r2SCAN meta-GGA run on MgAl2SnN4 [Pmn21, orthorhombic] finished: cell volume = 192.3 Å³, number of formula units Z = 2
r2SCAN meta-GGA run on PrBC [P212121] finished: cell volume = 906.6 Å³, number of formula units Z = 20, volume per atom = 15.11 Å³
r2SCAN+rVV10 run on Pb2Bi2Se5 [P-3m1, trigonal] finished: cell volume = 511.2 Å³, number of atoms in the cell = 18
r2SCAN meta-GGA run on LiB3F10 [P1, triclinic] finished: cell volume = 168.1 Å³, number of atoms in the cell = 14, volume per atom = 12.01 Å³
r2SCAN meta-GGA run on MgAl2S4 [Fd-3m] finished: cell volume = 1056 Å³, number of formula units Z = 8, volume per atom = 18.85 Å³
r2SCAN meta-GGA run on InAl2Ga4P4Sb3 [Cm, monoclinic] finished: cell volume = 683.7 Å³, number of formula units Z = 2
r2SCAN meta-GGA run on LiSc2Ti2N5 [P41, tetragonal] finished: cell volume = 410.8 Å³, number of formula units Z = 4, volume per atom = 10.27 Å³
r2SCAN meta-GGA run on KB3H3 [Fm-3m] finished: cell volume (Z = 8) = 677.6 Å³, volume per atom = 12.10 Å³
DFT (PBEsol) run on MgYNO [P4/mmm, tetragonal] finished: cell volume (Z = 1) = 50.02 Å³
N12 run on TaHf2Mo3Al2 [C2, monoclinic] finished: cell volume = 266.5 Å³, number of formula units Z = 2, volume per atom = 16.66 Å³
r2SCAN meta-GGA run on La2Zn3Al5 [P-4m2, tetragonal] finished: cell volume = 201.8 Å³, number of formula units Z = 1
AFQMC run on MgTe [F-43m, cubic] finished: cell volume = 266.9 Å³, number of formula units Z = 4
r2SCAN meta-GGA run on Ca7Bi2S10 [P-1, triclinic] finished: cell volume (19 atoms) = 466.4 Å³
PET-OMat-S (machine-learned potential) run on Zn3Se2Te [P3m1] finished: cell volume (6 atoms) = 153.5 Å³
rev-vdW-DF2 run on Nb2Pt2S4TeSe3 [P1, triclinic] (remark: doubtful: it relaxed to a cell whose proportions differ from the given one's by over 8%) finished: cell volume = 250.9 Å³, number of formula units Z = 1
r2SCAN meta-GGA run on KSF5 [Pnma, orthorhombic] finished: cell volume (Z = 4) = 417.8 Å³, volume per atom = 14.92 Å³
MACE-MPA-0 (machine-learned potential) run on IrCu [P-6m2, hexagonal] finished: cell volume = 26.72 Å³, number of formula units Z = 1, volume per atom = 13.36 Å³
DFT-LDA run on Hf4C3N [Pm-3m, cubic] finished: cell volume = 94.19 Å³, number of formula units Z = 1, volume per atom = 11.77 Å³
HSE06+D3(BJ) run on Ti2Sn3S4Se6 [P3m1] finished: cell volume (15 atoms) = 329.5 Å³
HSE06 hybrid DFT run on Fr2NiHF3 [Fmm2] finished: cell volume (Z = 4) = 716.3 Å³, volume per atom = 25.58 Å³
HSE03 run on Mg2InN [R-3m, rhombohedral] finished: cell volume (hexagonal axes, Z = 3) = 205.5 Å³, volume per atom = 17.13 Å³
r2SCAN meta-GGA run on NbAl5 [R32, rhombohedral] finished: cell volume (hexagonal axes) = 288.8 Å³, number of atoms in the cell = 18
DFT (PBE) run on CsYCdTe2Se [Cmcm, orthorhombic] finished: cell volume = 874.6 Å³, number of formula units Z = 4
r2SCAN meta-GGA run on Ba3Au2Si4 [C2/m] finished: cell volume (Z = 2) = 480.8 Å³
r2SCAN meta-GGA run on Mo2B [I4/m, tetragonal] finished: cell volume (Z = 4) = 145.9 Å³, volume per atom = 12.16 Å³
r2SCAN+U run on RbMnIO6 [P312, trigonal] finished: cell volume = 141.1 Å³, number of atoms in the cell = 9
r2SCANh run on SrAlPbH [P4/nmm] finished: cell volume = 179.9 Å³, number of atoms in the cell = 8, volume per atom = 22.49 Å³
DFT (PBEsol) run on Ge5Sn [P3m1, trigonal] finished: cell volume = 149.0 Å³, number of formula units Z = 1
BEEF-vdW run on Pt4ZnSn7 [P-43m, cubic] finished: cell volume (12 atoms) = 278.4 Å³
r2SCAN+rVV10 run on Cs2KAg2Br7 [I4/mmm] finished: cell volume (24 atoms) = 795.8 Å³
r2SCAN+U run on Zn3Fe2Al4O12 [C2/m, monoclinic] finished: cell volume (Z = 4) = 828.2 Å³
PET-OMAD-S (machine-learned potential) run on WN [P63mc, hexagonal] finished: cell volume = 45.97 Å³, number of atoms in the cell = 4